Simulation summary

MS1 run on Zn5Se2Te3 in R3m finished: calculated bandgap energy = 0.86 eV
GW (G₀W₀@r2SCAN) run on YGaO2S in P4mm finished: calculated bandgap energy = 4.04 eV
DD-RSH-CAM run on As1 Cs5 Cu1 Sb1 in R3m, No. 160 finished: calculated bandgap energy = 1.76 eV
HSE06 run on D022 VPt3, uniaxially strained by +1.5% along [110], zero transverse strain finished: calculated bandgap energy = 0.00 eV
HSE06 run on NaInP2O7 in C2 finished: calculated bandgap energy = 5.87 eV
TPSS run on S1 Sb4 Se5 in C2/m, No. 12, (001) in-plane biaxial strain of -3.6% finished: calculated bandgap energy = 0.00 eV
r2SCAN+rVV10 run on Rb2PtBr4 in I4/mmm finished: calculated bandgap energy = 1.94 eV
r2SCAN+SOC run on Co2 Ga1 Y3 in P4/mmm, No. 123 finished: calculated bandgap energy = 0.00 eV
HSE06 run on Ag2SiO3 in P212121 finished: calculated bandgap energy = 2.03 eV
HSE06 run on Li2Mg2TlGaO6 in C2 finished: calculated bandgap energy = 3.20 eV
SOGGA run on MnIr2Al4 in R-3m finished: calculated bandgap energy = 0.00 eV
r2SCAN run on Ba3MgNp2O9 in P-3m1 finished: calculated bandgap energy = 0.69 eV
r2SCAN run on Al1 Si1 Zr4 in P4/mcc, No. 124 finished: calculated bandgap energy = 0.00 eV
HSE06 run on Nb1 Te4 Zr1 in P2/m, No. 10 finished: calculated bandgap energy = 0.00 eV
HSE06 run on Ba4OCl6 in P63mc finished: calculated bandgap energy = 5.91 eV
HSE06 run on Sr3Rh2O6 in R-3c finished: calculated bandgap energy = 2.54 eV
r2SCAN run on Co2 Pt3 Ti4 in P-3m1, No. 164 finished: calculated bandgap energy = 0.00 eV
HSE06 run on Ba2 I6 Sr1 in P-62m, No. 189, +1.6% strain applied along the [11-20] axis finished: calculated bandgap energy = 3.78 eV
HSEsol run on shirokshinite (KNaMg2Si4O10F2), -3% strain applied along the [100] axis finished: calculated bandgap energy = 7.18 eV
HSE06 run on Co1 Ir2 O8 Ru1 in Cmmm, No. 65 finished: calculated bandgap energy = 0.50 eV
r2SCAN+rVV10 run on Hg1 Mg1 S1 Se1 in R3m, No. 160 finished: calculated bandgap energy = 0.75 eV
HSE06 run on strontianite (SrCO3) finished: calculated bandgap energy = 6.48 eV
HSE06@PBE run on Li2O in Fm-3m, +4.5% uniaxial strain along [111], other dimensions held finished: calculated bandgap energy = 6.54 eV; vs measured: unstrained Li2O (Fm-3m): band gap 8.0 eV (single crystal)
HSE06 run on Ag1 Lu1 S1 Se1 in R-3m, No. 166, (11-20) in-plane biaxial strain of -3% finished: calculated bandgap energy = 2.27 eV
GW (G₀W₀@r2SCAN) run on pyrochlore Sn2Ta2O7 finished: calculated bandgap energy = 2.64 eV
rev-vdW-DF2 run on As2 Bi1 Ga1 Se2 Te4 in Pm, No. 6, cell parameters taken from BiAs2SbSe2Te4 finished: calculated bandgap energy = 0.00 eV
HSE06 run on Br4 Fr5 I1 in Immm, No. 71 finished: calculated bandgap energy = 4.47 eV
r2SCAN+rVV10 run on Ag1 Bi4 Rh3 Sr2 in P-4m2, No. 115 finished: calculated bandgap energy = 0.00 eV
HSE06 run on Cd1 Cu2 Ge1 S2 Se2 in Fmm2, No. 42, (1,1) superlattice finished: calculated bandgap energy = 1.30 eV
PBEsol run on La2AgF8 in C2/m finished: calculated bandgap energy = 0.00 eV
r2SCAN run on Cr1 Pt9 Ti2 in P4/mmm, No. 123, (110) in-plane biaxial strain of -3% finished: calculated bandgap energy = 0.00 eV
HSE06 run on F6 Fr2 Pu1 in P-3m1, No. 164 finished: calculated bandgap energy = 3.98 eV